## β-YDS, Al_{Si} defect
r²SCAN with HSE06 band edges results
unpaired electrons (charge 0): 1
unpaired electrons (charge -1): 0.00

## LaTmO3 in Pnma, Cl on O's site, site 4c at 0.45 0.25 0.62
r²SCAN with HSE06 band edges results
remark: further charges may be stable
unpaired electrons (charge +1): 0.00
unpaired electrons (charge 0): 1

## CaBr₂·6H₂O in No. 150, N_{O} defect, Wyckoff 3e, x = 0.3, y = 0, z = 0
r²SCAN+rVV10 with HSE06 band edges results
unpaired electrons (charge +1): 0.00
unpaired electrons (charge 0): 1
unpaired electrons (charge -1): 0.00

## clinobarylite (BaBe₂Si₂O₇), Ni_{Be} defect
r²SCAN with HSE06 band edges results
unpaired electrons (charge +1): 3
unpaired electrons (charge 0): 2
unpaired electrons (charge -1): 1
unpaired electrons (charge -2): 0.00
unpaired electrons (charge -4): 0.00

## tetragonal silicon(IV) sulfide, Ti_{Si} defect
r²SCAN with HSE06 band edges results
unpaired electrons (charge +1): 1
unpaired electrons (charge 0): 0.00
unpaired electrons (charge -1): 1

## calcium tin oxide in No. 148, Cr_{Sn} defect
r²SCAN with HSE06 band edges results
unpaired electrons (charge +2): 0.00
unpaired electrons (charge +1): 1
unpaired electrons (charge 0): 2
unpaired electrons (charge -1): 3

## Ba₅Sb₄ (barium antimonide) in No. 64, Se_{Sb} defect, Wyckoff position 8d at (0.2, 0, 0)
r²SCAN+rVV10 with HSE06 band edges results
unpaired electrons (charge +1): 0.00
unpaired electrons (charge 0): 1
unpaired electrons (charge -1): 0.00

## lithium metagermanate in No. 36, Al_{Ge} defect
r²SCAN with HSE06 band edges results
unpaired electrons (charge +1): 0.00
unpaired electrons (charge 0): 1
unpaired electrons (charge -1): 0.00

## rhombohedral beta-copper thiocyanate, P_{S} defect
r²SCAN with HSE06 band edges results
unpaired electrons (charge 0): 1
unpaired electrons (charge -1): 0.00

## HfP₂S₆ in No. 43, V_{P} defect
r²SCAN+rVV10 with HSE06 band edges results
unpaired electrons (charge +1): 0.00
unpaired electrons (charge 0): 1
unpaired electrons (charge -1): 0.00

## YMgAlSe4 in Imma, V on Mg's site
r²SCAN+rVV10 with HSE06 band edges results
remark: further charges may be stable
unpaired electrons (charge +2): 1
unpaired electrons (charge +1): 2
unpaired electrons (charge 0): 3

## bismuth copper selenium oxide in No. 129, Ni_{Cu} defect
r²SCAN with HSE06 band edges results
unpaired electrons (charge +1): 2
unpaired electrons (charge 0): 1
unpaired electrons (charge -1): 0.00